DFT results

We ran r2SCAN meta-GGA on NbW₉ [#123] and found that its volume of the conventional unit cell (10 atoms) is 160.8 Å³.
When Au₂CaF₈ [#87] is calculated with r2SCAN meta-GGA, the volume of the conventional unit cell is 340.3 Å³ and the number of atoms in the cell is 22.
We ran vdW-DF2 on CdHg3Se4 [R3m] and found that its volume of the conventional unit cell (hexagonal axes) is 808.1 Å³ and its number of formula units Z is 3.
When C₂N₂TaTi₃ [#139] is calculated with r2SCAN+D3(BJ), the volume of the conventional unit cell is 159.5 Å³ and the number of formula units Z is 2.
We ran HSE06+D3 on BSe₂ [#14] and found that its volume of the conventional unit cell is 545.5 Å³ and its number of atoms in the cell is 24.
We ran r2SCAN meta-GGA on t-HfO₂ and found that its volume of the conventional unit cell (Z = 2) is 65.50 Å³.
When AsGaIn₂P₂ [#156] is calculated with LAK, the volume of the conventional unit cell is 155.1 Å³, the number of formula units Z is 1 and the volume per atom is 25.84 Å³.
When HfIr₂LaTa [#119] is calculated with r2SCAN meta-GGA, the volume of the conventional unit cell is 217.4 Å³ and the number of formula units Z is 2.
When Bi2Te3-type In₂Te₃ is calculated with r2SCAN+D3(BJ), the volume of the conventional unit cell (hexagonal axes) is 463.5 Å³, the number of atoms in the cell is 15 and the volume per atom is 30.90 Å³.
We ran SG4 on CSiTi₃ [#221] and found that its volume of the conventional unit cell is 68.19 Å³ and its number of formula units Z is 1.
When Zn5GaAl6 [C2/m] is calculated with r2SCAN meta-GGA, the volume of the conventional unit cell (24 atoms) is 370.6 Å³.
We ran DFT (PBEsol) on C15 Al₂La and found that its volume of the conventional unit cell (Z = 8) is 523.8 Å³ and its volume per atom is 21.82 Å³.
When Ru₃Ta [#194] is calculated with DFT (PBE), the volume of the conventional unit cell (Z = 2) is 118.5 Å³.
When SiN2 [Pa-3] is calculated with r2SCAN meta-GGA, the volume of the conventional unit cell (Z = 4) is 87.48 Å³.
We ran HSE06 hybrid DFT on Ge₃PbSSe₃ [#8] and found that its volume of the conventional unit cell is 392.1 Å³, its number of atoms in the cell is 16 and its volume per atom is 24.51 Å³.
When GaHfScZn [#216] is calculated with HSE06 hybrid DFT, the volume of the conventional unit cell is 292.4 Å³, the number of formula units Z is 4 and the volume per atom is 18.27 Å³.
When Ba2TaVN6 [Amm2] is calculated with BEEF-vdW, the volume of the conventional unit cell (Z = 2) is 342.6 Å³.
When TlInV2O6 [R3] is calculated with PET-OMat-S (machine-learned potential), the volume of the conventional unit cell (hexagonal axes) is 762.2 Å³ and the number of atoms in the cell is 30.
We ran HSE06 hybrid DFT on Mo₃Pt₅ [#123] and found that its volume of the conventional unit cell is 119.8 Å³, its number of atoms in the cell is 8 and its volume per atom is 14.98 Å³.
We ran r2SCAN meta-GGA on AuGaNiPd₃ [#187] and found that its volume of the conventional unit cell is 88.85 Å³ and its number of formula units Z is 1.
When AgCuFe₂Pd₆ [#8] is calculated with DFT (PBEsol), the volume of the conventional unit cell is 278.9 Å³ and the number of formula units Z is 2.
When GeNi₅O₈ [#12] is calculated with r2SCAN+U, the volume of the conventional unit cell is 280.3 Å³ and the number of formula units Z is 2.
We ran r2SCAN meta-GGA on Sc4Nb4BiAs3 [Amm2] and found that its volume of the conventional unit cell is 466.1 Å³ and its number of formula units Z is 2.
We ran DFT (PBEsol) on Ba₃F₂In₂O₅ [#139] and found that its volume of the conventional unit cell (Z = 2) is 395.7 Å³.
When Sr3CaCd4O8 [Pm] is calculated with SevenNet-l3i5 (machine-learned potential), the volume of the conventional unit cell is 245.9 Å³ and the number of formula units Z is 1.
When InP is calculated with optB86b-vdW, the volume of the conventional unit cell is 207.6 Å³ and the number of atoms in the cell is 8.
We ran r2SCAN+U on Mn₃O₈Sn [#3] and found that its volume of the conventional unit cell (12 atoms) is 117.8 Å³.
When Mn₇Ni₈Sn [#166] is calculated with DFT (PBE), the volume of the conventional unit cell (hexagonal axes, 48 atoms) is 612.5 Å³.
We ran DFT-LDA on CoLaSb₂ [#129] and found that its volume of the conventional unit cell is 182.8 Å³, its number of atoms in the cell is 8 and its volume per atom is 22.85 Å³.
We ran DFT (PBEsol) on Cd₅S₂Se₃ [#139] and found that its volume of the conventional unit cell is 427.9 Å³ and its number of formula units Z is 2.
When demicheleite-(I) (BiIS) is calculated with r2SCAN+D3(BJ), the volume of the conventional unit cell (Z = 4) is 373.1 Å³.
When GaLi₃SrTe₄ [#215] is calculated with DFT (PBE), the volume of the conventional unit cell (9 atoms) is 288.9 Å³ and the volume per atom is 32.10 Å³.